Calculated properties

rhombohedral NaLaLi$_2$Cl$_6$ [R3]; r²SCAN+rVV10; volume of the unit cell (hexagonal axes, 30 atoms) 696.5 Å³